Within GFN1-xTB (tight binding), rhombohedral SiGe (No. 166) (ε$_{biax}$ = +2% in the (11$\bar{2}$0) plane) is found to have a lowest zone-center optical phonon frequency (negative if imaginary) of 49.96 cm-1.
Within Stillinger-Weber (force field), orthorhombic HgCdSeTe (No. 42) is found to have a bulk modulus K of 47 GPa.
Ba2NiH4 (Pnma) was studied in r2SCAN+rVV10, where its net magnetic moment μ equals 0.00 μB per atom.
Within r²SCAN, triclinic Gd$_{2}$Ge$_{2}$O$_{7}$ (gadolinium pyrogermanate) (No. 1) is found to have an energy above the convex hull of 8 meV atom⁻¹, a cohesive energy per atom of 6.02 eV atom⁻¹ and a density of 6.63 g/cm^3. When Gd2Ge2O7 (phase not stated) is measured, the density is 6.7 g/cm³.